DFT results

According to SevenNet-l3i5 (machine-learned potential), NdZnAl in P-62m has a cell volume (9 atoms) of 199.2 Å³.
According to PET-OMat-S (machine-learned potential), Cs3RbNi2O4 in Amm2 has a cell volume of 527.7 Å³ and a number of formula units Z of 2.
At the r2SCAN-L level, LuNi4Au in F-43m shows a cell volume of 327.6 Å³ and a number of atoms in the cell of 24.
According to PET-OMat-S+D3(BJ) (machine-learned potential), Y2Sc3N5 in R-3m has a cell volume (hexagonal axes, 30 atoms) of 374.1 Å³.